DFT results

According to MS-B86bl, Ti3Cu4 [I4/mmm] has a total magnetic moment per formula unit of 0.45 μB.
At the r²SCAN+U level, NiFeO₅P [Pnma] shows a net moment of 0.00 μB per formula unit.
At the r2SCAN level, TiZrEuSrO₆ [F4̄3m] shows a magnetic moment per formula unit of 7.0 μB.
According to r2SCAN, Cs(NO3)2 [C2/c] has a net magnetic moment of 1.00 μB per formula unit.
At the r²SCAN+rVV10 level, ULiBr₆ [C2] shows a total magnetic moment per formula unit of 0.00 μB.
According to r²SCAN+U, OsFePb₂O₆ [I4/m] has a total spin moment of 0.00 μB per formula unit.
At the r²SCAN+rVV10 level, AlCuI₄ [P4̄3m] shows a magnetic moment of 0.00 μB/formula unit.
According to r2SCAN, Au₄ZrMg₃ [P4/mmm] has a magnetic moment of 0.00 μB per formula unit.
According to r2SCAN, Y4AsSe3 [P4/mmm] has a total magnetic moment per formula unit of 0.00 μB.
According to PBEsol, Nb₂N₃ [P4̄m2] has a total magnetic moment of 0.00 μB/formula unit.
At the r²SCAN+D4 level, TiSCl [Pmmn] shows a net moment of 0.00 μB per formula unit.
According to r2SCAN, RuMn₂O₆ [P4₂/mnm] has a total spin moment of 4.00 μB per formula unit.
According to r2SCAN, V₂Ba₃O₇ [I4/mmm] (remark: the magnetic order is undecided) has a total spin moment of 2.00 μB/formula unit.
According to HSE06, Fe₂MgSr₃O₉ [P3m1] has a magnetic moment per formula unit of 0.00 μB.
At the r²SCAN+rVV10 level, TaZrSe₄ [P2/m] shows a net moment of 0.00 μB/formula unit.
According to r²SCAN+U, GaCo₂F₇ [P1̄] has a total spin moment of 0.75 μB/formula unit.
At the r2SCAN level, Al₃FeMn₂ [P4/mmm] shows a total magnetic moment of 4.59 μB per formula unit.
According to HSE06+D3, alpha-Cu₂BaS₂ has a total spin moment per formula unit of 0.00 μB.
At the LDA level, TiVI6 [P-31m] (remark: not the ground state) shows a magnetic moment of 2.57 μB per formula unit.
At the r²SCAN+U level, WBi₂O₆ [Aea2] shows a net magnetic moment of 0.00 μB/formula unit.
According to PBEsol, Mn₅SSe₃Te [R3m] (remark: not the ground state) has a total spin moment per formula unit of 23.92 μB.
At the r²SCAN+rVV10 level, Sc2GeS5 [C2/m] shows a net magnetic moment of 0.00 μB/formula unit.
At the r2SCAN level, In₄Ag₁₁Sm₅ [I4/m] (remark: 4f moments left out) shows a net magnetic moment of 0.00 μB/formula unit.
According to r2SCAN, GaHf [Pnma] has a net magnetic moment of 0.00 μB/formula unit.
According to revPBE, InNiPdMn [F4̄3m] (remark: another spin order may be lower) has a net moment of 4.23 μB/formula unit.
According to PBE, Fe2Ni [Immm] has a net magnetic moment of 5.88 μB/formula unit.
At the r2SCAN level, Ta3Al [Pm-3n] shows a net moment of 0.00 μB/formula unit.
At the PBEsol level, NiMnBaSbAs [C222₁] (remark: another spin order may be lower) shows a total magnetic moment of 3.02 μB per formula unit.
At the PBE level, Co₂W [P3̄m1] (remark: doubtful; another spin order may be lower) shows a net magnetic moment of 1.10 μB per formula unit.
According to r2SCAN, Be₃HgTe₄ [I4̄2m] has a total magnetic moment of 0.00 μB per formula unit.
According to r²SCANh, orthorhombic Ag2SO4 [Fddd] has a magnetic moment of 0.00 μB/formula unit.
At the HSE06 level, MgLu₂BaO₅ [Immm] shows a net magnetic moment of 0.00 μB/formula unit.